r2SCAN predicts that Rh$_4$CrTi$_5$ (P4/mmm, no. 123) has a largest spin magnetic moment in an atom-centered sphere of 1.21 μ_B. r2SCAN+U predicts that Bi2MnScO6 (C2/c) has a largest spin magnetic moment in an atom-centered sphere of 3.34 μ_B and a ΔE (lowest non-altermagnetic order minus lowest altermagnetic order) of -3.2 meV per magnetic atom. r2SCAN+rVV10 gives Cs3Bi2NpSe6 (C2/m) a largest spin magnetic moment in an atom-centered sphere of 3.75 μ_B. r2SCAN predicts that V$_2$S$_3$ (P2$_1$/m, no. 11) has a largest spin magnetic moment in an atom-centered sphere of 1.62 μ_B. r2SCAN+U gives Co$_3$Ni$_2$O$_8$ (P$\bar{1}$, no. 2) a largest spin magnetic moment in an atom-centered sphere of 1.50 μ_B. r2SCAN predicts that In$_4$Co$_3$ (R$\bar{3}$m, no. 166) has a largest spin magnetic moment in an atom-centered sphere of 1.40 μ_B. r2SCAN+U gives Pu$_2$ZnBa$_3$O$_9$ (P$\bar{3}$m1, no. 164) a largest spin magnetic moment in an atom-centered sphere of 2.75 μ_B, a mean spin-splitting energy over the uppermost 1 eV of the occupied bands of 0.010 eV, a mean spin splitting ⟨ΔE$_s$⟩ of the empty bands (lowest 1 eV) of 0.002 eV and a ΔE (lowest non-altermagnetic order minus lowest altermagnetic order) of 1.4 meV per magnetic atom. r2SCAN+U gives Fe$_4$Rb$_2$O$_7$ (P$\bar{3}$1m, no. 162) a largest spin magnetic moment in an atom-centered sphere of 3.99 μ_B. r2SCAN+U gives Bi2CoFeO6 (P4mm) a largest spin magnetic moment in an atom-centered sphere of 3.70 μ_B. r2SCAN predicts that AgPd(CO3)2 (P-1) has a largest spin magnetic moment in an atom-centered sphere of 0.60 μ_B. r2SCAN gives Cr$_3$KSe$_3$ (P6$_3$/m, no. 176) a largest spin magnetic moment in an atom-centered sphere of 3.24 μ_B. r2SCAN predicts that NiCo$_2$La$_5$ (I4/mcm, no. 140) has a largest spin magnetic moment in an atom-centered sphere of 1.44 μ_B, a mean spin-splitting energy over the uppermost 1 eV of the occupied bands of 0.056 eV, a mean spin splitting ⟨ΔE$_s$⟩ of the empty bands (lowest 1 eV) of 0.045 eV, a maximum spin polarisation of the current of 6 % and a ΔE (lowest non-altermagnetic order minus lowest altermagnetic order) of 16 meV per magnetic atom. r2SCAN+rVV10 predicts that AgCeKTe$_4$ (Pmmn, no. 59) has a largest spin magnetic moment in an atom-centered sphere of 0.98 μ_B. r2SCAN predicts that La3MnCo8 (R3m) has a largest spin magnetic moment in an atom-centered sphere of 4.04 μ_B. r2SCAN predicts that FeMo$_{12}$Si$_3$ (Pmmm, no. 47) has a largest spin magnetic moment in an atom-centered sphere of 2.89 μ_B. r2SCAN predicts that Bi$_2$NiTi$_4$ (I4/mcm, no. 140) has a largest spin magnetic moment in an atom-centered sphere of 0.50 μ_B and a ΔE (lowest non-altermagnetic order minus lowest altermagnetic order) of -10 meV per magnetic atom. r2SCAN gives Na2Pd2USe4 (C2/m) a largest spin magnetic moment in an atom-centered sphere of 1.61 μ_B. r2SCAN predicts that ScNiBaSe$_3$ (C2/m, no. 12) has a largest spin magnetic moment in an atom-centered sphere of 0.85 μ_B. r2SCAN predicts that Mn2S3 (P-31c) has a largest spin magnetic moment in an atom-centered sphere of 4.04 μ_B and a ΔE (lowest non-altermagnetic order minus lowest altermagnetic order) of -19 meV per magnetic atom. r2SCAN+rVV10 gives VTaSe$_3$ (C2/m, no. 12) a largest spin magnetic moment in an atom-centered sphere of 0.68 μ_B. r2SCAN predicts that Al$_3$TiZr$_5$ (P6$_3$/mcm, no. 193) has a largest spin magnetic moment in an atom-centered sphere of 1.18 μ_B and a ΔE (lowest non-altermagnetic order minus lowest altermagnetic order) of -5.2 meV per magnetic atom. r2SCAN gives Cu$_2$SrO$_3$ (Cmmm, no. 65) a largest spin magnetic moment in an atom-centered sphere of 0.51 μ_B. r2SCAN+U gives Co$_2$Sr$_3$O$_6$ (C2/c, no. 15) a largest spin magnetic moment in an atom-centered sphere of 2.94 μ_B. r2SCAN predicts that Sc4Mg3Pt (P4/mmm) has a largest spin magnetic moment in an atom-centered sphere of 0.25 μ_B. r2SCAN+rVV10 predicts that Y$_4$P$_2$Te (R$\bar{3}$m, no. 166) has a largest spin magnetic moment in an atom-centered sphere of 0.10 μ_B. r2SCAN gives FeNi4Al (C2/m) a largest spin magnetic moment in an atom-centered sphere of 3.06 μ_B. r2SCAN predicts that alpha-USi$_2$ has a largest spin magnetic moment in an atom-centered sphere of 2.15 μ_B. r2SCAN+rVV10 gives Ag$_2$OF$_3$ (P$\bar{1}$, no. 2) a largest spin magnetic moment in an atom-centered sphere of 0.51 μ_B. r2SCAN+rVV10 gives CrCoSe$_2$ (Pmm2, no. 25) a largest spin magnetic moment in an atom-centered sphere of 2.93 μ_B. r2SCAN+rVV10 gives KIrHCl6 (P1) a largest spin magnetic moment in an atom-centered sphere of 0.47 μ_B. r2SCAN gives GaCo$_2$Mg (P4/mmm, no. 123) a largest spin magnetic moment in an atom-centered sphere of 1.33 μ_B. r2SCAN gives Zn$_2$Cs$_2$F$_7$ (Cmmm, no. 65) a largest spin magnetic moment in an atom-centered sphere of 0.17 μ_B.